At the rigid-ion Morse (force field) level, tetragonal BaSrO$_{2}$ (No. 123) shows a cell volume V of 76.11 Å³ and a number of formula units Z of 1. At the r²SCAN+U+rVV10 level, triclinic TlFe(CO$_{3}$)(TeO$_{3}$) (No. 1) shows a volume of the unit cell of 153.0 Å³ and a number of atoms in the cell of 10. At the r²SCAN level, rhombohedral Sr$_{7}$O(AsO$_{4}$)$_{4}$ (No. 166) shows a volume of the unit cell (hexagonal axes) of 1328 Å³ and a number of formula units Z of 3. At the HSE level, monoclinic Na$_{18}$AuV$_{5}$Cl$_{36}$ (No. 10) shows a volume of the unit cell of 1709 Å³ and a number of formula units Z of 1. According to PET-OMAD-S (machine-learned potential), cubic Ba$_{2}$ScVO$_{6}$ (No. 225) has a unit cell volume (Z = 4) of 512.4 Å³. At the MACE-MPA-0 (machine-learned potential) level, rhombohedral Al$_{2}$Ga$_{3}$P$_{5}$ (No. 160) shows a conventional cell volume (hexagonal axes) of 624.5 Å³ and a number of formula units Z of 3. At the PET-OMat-S (machine-learned potential) level, orthorhombic La$_{3}$Ni$_{2}$Ge$_{2}$ (No. 71) shows a cell volume V (14 atoms) of 333.5 Å³ and a volume per atom of 23.82 Å³. At the r²SCAN level, tetragonal Ti$_{4}$MoGeB$_{2}$ (No. 140) shows a cell volume (Z = 4) of 429.1 Å³. According to DFT-LDA, tetragonal tin monophosphide has a unit cell volume (Z = 2) of 85.03 Å³. At the r²SCAN level, rhombohedral InBiTe$_{2}$ (No. 166) shows a volume of the conventional unit cell (hexagonal axes, 12 atoms) of 404.7 Å³. According to rSCAN, cubic Na$_{4}$BrCl$_{3}$ (No. 221) has a volume of the conventional unit cell of 184.3 Å³, a number of formula units Z of 1 and a volume per atom of 23.03 Å³. According to r²SCAN+rVV10, monoclinic Tl$_{2}$MgU$_{2}$Se$_{6}$ (No. 12) has a unit cell volume (22 atoms) of 665.5 Å³.